DFT results

When Mo2SiSe2S4 in Cmm2, #35 is calculated with r2SCAN+rVV10, the magnetic moment per formula unit is 0.00 μB.
We ran AM05 on Co2RhAl3 in P4/mmm, #123 and found that its magnetic moment per formula unit is 0.01 μB.
When Nd3AgSiS7 in P63, #173 is calculated with r2SCAN+rVV10 (remark: 4f moments left out), the magnetic moment per formula unit is 0.00 μB.
When Na2HgGeTe4 in I-42m, #121 is calculated with r2SCAN, the magnetic moment per formula unit is 0.00 μB.
When WRuCoAl9 in R3 is calculated with r2SCAN (remark: another spin order may be lower), the magnetic moment per formula unit is 1.46 μB.
When CrFeCoGaC in Pmmm, #47 is calculated with LDA (remark: another spin order may be lower), the magnetic moment per formula unit is 2.41 μB.
We ran SOGGA on EuSe2 in Immm (remark: another spin order may be lower) and found that its magnetic moment per formula unit is 6.00 μB.
We ran HSE06 on ZnO in F-43m and found that its magnetic moment per formula unit is 0.00 μB.
We ran r2SCAN on VCo in Pm-3m, #221 and found that its magnetic moment per formula unit is 1.97 μB.
We ran r2SCAN on Mg3Ru2In5 in P21, #4 and found that its magnetic moment per formula unit is 0.00 μB.
We ran PBEsol on tetragonal Fe2B in I4/mcm, #140 and found that its magnetic moment per formula unit is 3.26 μB.
We ran PBEsol on Fe3Pt6MnNi2 in C2/m, #12 (remark: not the ground state) and found that its magnetic moment per formula unit is 15.95 μB.